Calculated properties

Q: What does r²SCAN+U give for rhombohedral Na3Tl3PuBr8 in R-3m?
A: The hull distance is 64 meV/atom and the crystal density is 5.13 g cm⁻³.

Q: What does r2SCAN give for triclinic K2B4O7 in P-1?
A: The hull distance is 0.0 meV/atom, the energy of cohesion is 6.13 eV atom⁻¹ and the crystal density is 2.50 g cm⁻³.

Q: What does r²SCAN+rVV10 give for Fr2PaOCl5 in I4mm?
A: The hull distance is 0.0 meV/atom, the crystal density is 4.95 g cm⁻³ and the formation energy per atom including spin-orbit coupling is -2.538 eV atom⁻¹.

Q: What does r²SCAN+U give for orthorhombic Li2CoGaF8 in Cmmm?
A: The hull distance is 1 meV/atom and the crystal density is 3.90 g cm⁻³.

Task: estimate the r2SCAN result for Ba3In2O6 in I4/mmm.
Answer: hull distance 0.0 meV/atom, energy of cohesion 4.95 eV atom⁻¹ and crystal density 6.41 g cm⁻³

Task: estimate the r2SCAN result for orthorhombic ordered Hg0.5Zn0.5S in Pmn2_1.
Answer: hull distance 39 meV/atom, energy of cohesion 2.53 eV atom⁻¹, crystal density 6.08 g cm⁻³ and formation energy per atom including spin-orbit coupling -0.580 eV atom⁻¹

Task: estimate the r²SCAN+rVV10 result for triclinic C13H19BO3 in P-1.
Answer: hull distance 148 meV/atom, energy of cohesion 4.74 eV atom⁻¹ and crystal density 1.29 g cm⁻³

Q: What does r²SCAN+rVV10 give for Ba2Br3Cl in Pn-3m?
A: The hull distance is 52 meV/atom, the energy of cohesion is 4.34 eV atom⁻¹ and the crystal density is 4.19 g cm⁻³.

Task: estimate the r²SCAN+rVV10 result for triclinic Na4Si2Te5 in P-1.
Answer: hull distance 0.0 meV/atom, energy of cohesion 3.16 eV atom⁻¹, crystal density 3.97 g cm⁻³ and formation energy per atom including spin-orbit coupling -0.724 eV atom⁻¹
Experimentally, Na4Si2Te5 (monoclinic) has a density of 3.885 g/cm³ (X-ray density).

Q: What does r²SCAN+rVV10 give for triclinic C12H15Cl2CoN4O in P-1?
A: The hull distance is 171 meV/atom, the energy of cohesion is 4.73 eV atom⁻¹ and the crystal density is 1.72 g cm⁻³.

Q: What does r²SCAN+U+rVV10 give for CsCoCrCl6 in C2?
A: The hull distance is 45 meV/atom and the crystal density is 2.91 g cm⁻³.

Q: What does r2SCAN give for monoclinic KAcCu2H6 in C2/c?
A: The hull distance is 33 meV/atom, the energy of cohesion is 2.93 eV atom⁻¹, the crystal density is 4.51 g cm⁻³ and the formation energy per atom including spin-orbit coupling is -0.316 eV atom⁻¹.

Task: estimate the r2SCAN result for orthorhombic Sr4V2O4(Se2O5)(SeO3)4 in Fdd2.
Answer: hull distance 0.0 meV/atom, energy of cohesion 4.69 eV atom⁻¹ and crystal density 4.22 g cm⁻³

Q: What does r²SCAN+rVV10 give for monoclinic Rb2NpBr4Cl2 in C2/m?
A: The hull distance is 4 meV/atom, the energy of cohesion is 3.70 eV atom⁻¹, the crystal density is 4.45 g cm⁻³ and the formation energy per atom including spin-orbit coupling is -2.019 eV atom⁻¹.

Q: What does r²SCAN+U give for monoclinic Rb2NpO2Br4 in C2/m?
A: The hull distance is 40 meV/atom and the crystal density is 4.42 g cm⁻³.

Task: estimate the r2SCAN result for rhombohedral LiAgPd2F6 in R3.
Answer: hull distance 41 meV/atom, energy of cohesion 3.47 eV atom⁻¹ and crystal density 5.55 g cm⁻³